Simulation summary

[DD-RSH-CAM] Sr2(CN2)Cl2 [C2/m], N on Cl's site: (2+/+) CTL above the VBM = 0.98 eV, (2+/+) CTL below the CBM = 6.14 eV, (+/0) CTL above the VBM = 2.03 eV, (+/0) CTL below the CBM = 5.09 eV, (0/−) CTL above the VBM = 4.19 eV, (0/−) CTL below the CBM = 2.93 eV
[r2SCAN] MgAg12Zn6 [R-3]: plasma frequency ω_p = 7.50 eV, Fermi velocity v_F (rms) = 11.7 ×10⁵ m/s, ρλ = 10.6 ×10⁻¹⁶ Ω m², minimum plasma frequency = 7.18 eV, ħω_p (max) = 8.11 eV, resistivity–mean free path product along the best axis = 9.19 ×10⁻¹⁶ Ω m²
[r2SCAN] Ti7Si3 [Fmmm]: volume per atom = 15.7 Å3/atom
[r2SCAN] Hf2N (dihafnium nitride) [P-3m1], neutral Hf vacancy (V(Hf)), Hf-rich: formation energy before geometry optimization = 4.64 eV
[r²SCAN+rVV10] C5H4AgF3N2O3S [C2/c]: formation energy from the elements = -0.60 eV atom⁻¹
[r2SCAN] Ge3N4 (germanium(IV) nitride) [P31c]: calculated band gap = 2.77 eV
[r²SCAN+rVV10] amorphous Hf54Si24Al11Ti11 oxide (remark: a learned potential made the glass): specific mass = 6.40 g/cc
[r2SCAN] Mg2NbPd3 [P4/mmm]: lightness in the CIE L*a*b* color space = 81, a* value = 8, color parameter b* = 3, C* = 8
[HSE06] LuScMn4C4 [F222], +1.2% biaxial strain in the (001) plane: calculated band gap = 0.00 eV
[HSE06] SrGa2O4 (strontium gallate) [P2_1/c], Cl replacing O (Cl(O)), site 4e at 0.15 0.24 0.08: (+/−) CTL above the VBM = 4.30 eV, (+/−) CTL below the CBM = 0.64 eV
[r²SCAN+SOC] Cd3SnS2F6 [C2/m]: spin splitting of the valence band = 0.00 meV, valence-band spin-splitting strength α_v = 0.00 eV Å, conduction-electron spin splitting = 0.00 meV, spin-splitting parameter α of the conduction band = 0.00 eV Å
[r2SCAN] Y2ReAl3 [R-3m]: volumetric mass density = 6.36 g/cc, E_hull (compound itself excluded from the hull) = 50 meV atom⁻¹, E_coh = 4.88 eV atom⁻¹, density of states at the Fermi level = 0.59 per eV per atom